Calculations on a calcium–zirconium defect pair (Ca_Al–Zr_Al) in AlN with DFT (r2SCAN) (remark: at or just beyond a band edge in HSE06) yield an E(-1/-2) - E_VBM of 5.02 eV. Calculations on a native hydrogen interstitial (H_i) in CdSO4·H2O (P2_1/c) with r2SCAN with HSE06 band edges yield an E(+1/-1) - E_VBM of 4.27 eV. With DD-RSH-CAM, we obtain for substitutional indium on the cadmium site (In_Cd) in Ag2CdSiSe3S (Cm) an E(+1/-1) - E_VBM of 1.62 eV and an E_CBM - E(+1/-1) of 0.30 eV. With r2SCAN+rVV10 with HSE06 band edges, we obtain for interstitial H in Tl3BSe3 (P21/m) an E(+1/-1) - E_VBM of 0.34 eV and an E_CBM - E(+1/-1) of 0.89 eV. Calculations on substitutional strontium on the silver site (Sr_Ag) in Ag2ZnSnS4 (I-42m) with r2SCAN with HSE06 band edges yield an E(+1/0) - E_VBM of 1.32 eV and an E_CBM - E(+1/0) of 0.02 eV. Calculations on Al on Zn's site in ZnGaON (Pca21) with hybrid DFT (HSE06) yield an E(+1/0) - E_VBM of 2.65 eV and an E_CBM - E(+1/0) of 0.03 eV. Calculations on substitutional nitrogen on the sulfur site (N_S) in ordered SnTe0.5S1.5 (C2/m) (site 4i at 0.03 0 0.83) with hybrid DFT (HSE06) yield an E(+1/-1) - E_VBM of 0.81 eV and an E_CBM - E(+1/-1) of 0.25 eV. With hybrid DFT (HSE06), we obtain for substitutional fluorine on the oxygen site (F_O) in SnHPO4 (P2_1/c) (site 4e at 0.49 0.08 0.77) an E(+1/-1) - E_VBM of 2.37 eV and an E_CBM - E(+1/-1) of 2.08 eV. With r2SCAN+rVV10 with HSE06 band edges, we obtain for substitutional phosphorus on the silicon site (P_Si) in SiSeS (C2/m) an E(+1/0) - E_VBM of 1.52 eV, an E_CBM - E(+1/0) of 1.62 eV, an E(0/-1) - E_VBM of 2.00 eV and an E_CBM - E(0/-1) of 1.14 eV. Calculations on substitutional antimony on the selenium site (Sb_Se) in ZrSe3 (P2_1/m) (site 2e at 0.61 0.25 0.83) with hybrid DFT (HSE06) yield an E(0/-1) - E_VBM of 0.71 eV and an E_CBM - E(0/-1) of 0.33 eV. With hybrid DFT (HSE06), we obtain for Li on Mg's site in MgHg2S3 (Imm2) an E(+1/-1) - E_VBM of 0.50 eV and an E_CBM - E(+1/-1) of 1.04 eV. Calculations on Ga on Ti's site in anatase TiO2 (I41/amd) with r2SCAN with HSE06 band edges yield an E(+3/+2) - E_VBM of 0.68 eV and an E_CBM - E(+3/+2) of 2.96 eV. Calculations on an arsenic–hafnium defect pair (As_Si–Hf_Si) in alpha-quartz SiO2 (P3_221) with DFT (r2SCAN) (remark: As_Si–Hf_Si(-1) has rearranged away from the named sites; the host may rearrange around As_Si–Hf_Si(-1)) yield an E(+1/-1) - E_VBM of 3.00 eV. Calculations on a vacant sulfur site (Va_S) in hexagonal Y2O2S with DD-RSH-CAM (remark: further charges may be stable) yield an E(+2/+1) - E_VBM of 2.60 eV, an E_CBM - E(+2/+1) of 2.28 eV, an E(+1/0) - E_VBM of 3.48 eV and an E_CBM - E(+1/0) of 1.40 eV. With r2SCAN+rVV10 with HSE06 band edges, we obtain for a vacant tellurium site (Va_Te) in BaP4Te2 (Pnma) (site 4c at 0.44 0.25 0.44) an E(+1/0) - E_VBM of 0.19 eV, an E_CBM - E(+1/0) of 1.51 eV, an E(0/-2) - E_VBM of 1.35 eV and an E_CBM - E(0/-2) of 0.35 eV. Calculations on substitutional magnesium on the hafnium site (Mg_Hf) in amorphous O-Al-Hf (25 at.% Al and 12.5 at.% Hf, balance O) (mean over sites) with DFT (r2SCAN) (remark: the same calculation in HSE06 failed its lab check; a learned potential made the glass) yield an E(0/-1) - E_VBM of 1.00 eV, an E(-1/-2) - E_VBM of 0.73 eV and an E(0/-2) - E_VBM of 0.86 eV.